compound, space group, case, method, result
triclinic MgS2O7 (magnesium pyrosulfate), "P-1, triclinic", -, r2SCAN, largest phonon frequency in the Brillouin zone 1382 cm-1; maximum longitudinal phonon frequency at the Gamma point 1382 cm-1; mean phonon frequency 540 cm-1; T_D derived from the average phonon frequency 1036 K; widest gap in the phonon density of states 234 cm-1; vibrational energy at 0 K 100.4 meV/atom
orthorhombic Mn5Sb, "Cmmm, orthorhombic", -, r2SCAN, elastic stiffness C44 65.1 GPa; elastic stiffness C55 65.7 GPa; elastic stiffness C66 62.1 GPa
orthorhombic Cs2MgSe2, "Ibam, orthorhombic", -, r2SCAN+rVV10, elastic stiffness C11 30.7 GPa; elastic stiffness C12 17.7 GPa; elastic stiffness C13 13.3 GPa; elastic stiffness C22 39.5 GPa; elastic stiffness C23 8.3 GPa; elastic stiffness C33 49.9 GPa
Ca2ZrTiGe2O10, P-1, holes, HSE06 + spin-orbit coupling, thermoelectric power (TEP) at 300 K with doping of 1e+18 per cubic centimetre 669 μV/K; thermoelectric power (TEP) at 300 K with doping of 1e+19 per cubic centimetre 471 μV/K; thermoelectric power (TEP) at 300 K with doping of 1e+20 per cubic centimetre 275 μV/K; thermoelectric power (TEP) at 300 K with doping of 1e+21 per cubic centimetre 104 μV/K
tetragonal K2UO4 (potassium uranate), "I4/mmm, tetragonal", -, PBEsol, minimum optical phonon frequency ω_min at the Γ point (imaginary modes negative) 92.00 cm-1; average high-frequency dielectric constant 3.847; isotropically averaged refractive index n(λ → ∞) 1.961; birefringence (n_e − n_o) -0.277
rhombohedral Y4AgBiS8, "R3m, rhombohedral", -, HSE06, calculated smallest direct gap 2.95 eV; calculated E_g (with SOC) 2.55 eV; calculated smallest direct gap including spin–orbit coupling (SOC) 2.60 eV
monoclinic GeAsTe3, "P21/m, monoclinic", at a temperature of 300 K, r2SCAN+rVV10, third-order force as a percentage of the second-order force for classical thermal displacements 24; 4ph percentage of the scattering rate of heat-carrying modes 11; coherences' conductivity κ_C as a percentage of total lattice thermal conductivity 25
orthorhombic Co2Ni3, "Fdd2, orthorhombic", -, r2SCAN, Co local moment 2.03 μ_B
As6O13, P21/m, -, r2SCAN, "hole effective mass along [101] 2.0 m₀; m*_h,b 2.1 m₀; effective hole mass 19° away from the [10−1] direction 41 m₀"
Bi2MgSe4, Fd-3m, -, r2SCAN+rVV10, distance between the nearest magnesium and selenium atoms 2.59 Å; distance between the nearest bismuth and selenium atoms 2.93 Å
tetragonal Rb2TlNpO6, "I4/mmm, tetragonal", -, r2SCAN, electric field gradient V_zz at Rb 1.67 ×10²¹ V/m²; electric field gradient asymmetry η at the rubidium nucleus 0.00; magnitude of e²qQ/h at the Rb site 5.41 MHz; highest Rb NQR frequency 2.70 MHz; electric field gradient V_zz at Tl -75.9 ×10²¹ V/m²; electric field gradient asymmetry η at the thallium nucleus 0.00
tetragonal RhCo2Ni9, "P4/mmm, tetragonal", -, MACE-MPA-0 (machine-learned potential), ΔH_f 0.02 eV per atom